DFT results

DyGaAl [No. 194] was studied in DFT (r2SCAN) (remark: 4f moments left out), where its net magnetization equals 0.00 μB/atom. LiNb2O5 [No. 65] was studied in hybrid DFT (HSE06), where its net magnetization equals 0.12 μB/atom. CrTaN2 [No. 194] was studied in DFT-PBEsol, where its net magnetization equals 0.00 μB/atom. Within DFT (r2SCAN), MgRu2RhIr2 [No. 99] is found to have a net magnetization of 0.00 μB/atom. V3HfCN3 [No. 123] was studied in v2-sregTM, where its net magnetization equals 0.26 μB/atom. Within DFT-PBEsol, MnFe8Co3Pt4 [No. 99] is found to have a net magnetization of 1.76 μB/atom. Sc3HfCo4 [No. 47] was studied in DFT (r2SCAN), where its net magnetization equals 0.19 μB/atom. HfVCl6 [No. 163] was studied in r2SCAN+U+rVV10, where its net magnetization equals 0.00 μB/atom. MoMnGa [No. 107] was studied in DFT (r2SCAN), where its net magnetization equals 0.00 μB/atom. chromium disulfide [No. 166] was studied in r2SCAN+rVV10, where its net magnetization equals 0.79 μB/atom. Within DFT (r2SCAN), perovskite CaTcO3 is found to have a net magnetization of 0.00 μB/atom. Within r2SCAN+rVV10, MgRu2Te5 [No. 58] is found to have a net magnetization of 0.00 μB/atom. TiMo3N4 [No. 42] was studied in DFT (r2SCAN), where its net magnetization equals 0.00 μB/atom. Na4SrFe3(PO4)4 [No. 6] was studied in r2SCAN+U (remark: the magnetic order is undecided), where its net magnetization equals 0.14 μB/atom. B33 ZrNi [No. 63] was studied in DFT-PBEsol, where its net magnetization equals 0.00 μB/atom. HfZr2N4 [No. 122] was studied in DFT (r2SCAN), where its net magnetization equals 0.00 μB/atom. Within PBEsol+SOC, A-gadolinium(III) oxide is found to have a net magnetization of 2.78 μB/atom. Within r2SCAN+U, double perovskite Ba2MgWO6 [Fm-3m] is found to have a net magnetization of 0.00 μB/atom. Within r2SCAN+rVV10, RbHgBr3 [No. 123] is found to have a net magnetization of 0.00 μB/atom. Within DFT (r2SCAN), Rb2NaPuOF5 [No. 107] is found to have a net magnetization of 0.40 μB/atom. Within r2SCAN+U+rVV10, Cr2XeF10 [No. 2] is found to have a net magnetization of 0.15 μB/atom. FeNi2Ga [No. 139] (cell parameters taken from FePt2Ga) was studied in DFT (r2SCAN), where its net magnetization equals 1.14 μB/atom. Experimentally, unstrained FeNi2Ga (orthorhombic martensite) has a saturation moment per atom of 0.792 μB (5 K). Li7NpS6 [R3] was studied in DFT (r2SCAN), where its net magnetization equals 0.14 μB/atom. Ca2CoAu3 [No. 12] was studied in HISS, where its net magnetization equals 0.00 μB/atom.